DFT results

Compound  Space group  Theory  Result
indium monosulfide  I4/mmm  DFT-r2SCAN  unit cell volume (8 atoms) 178.6 Å³
CdHfF6  P-3  SevenNet-l3i5 (machine-learned potential)  conventional cell volume 428.9 Å³; number of atoms in the cell 24